Computed values

Formula; Space group; Theory; Result
Mg2Ti2Pd; I4/mmm; OFR2; "conventional cell volume 177.2 Å³; number of atoms in the cell 10; volume per atom 17.72 Å³"
RuMn2V3; P4/mmm, #123; r²SCAN+rVV10; unit cell volume (Z = 1) 79.20 Å³
Sr2P; Pnnm, #58; GAM; "unit cell volume 236.5 Å³; number of formula units Z 2; volume per atom 39.41 Å³"
SnAlNi3; Cmc21, #36; r2SCAN meta-GGA; unit cell volume (80 atoms) 1070 Å³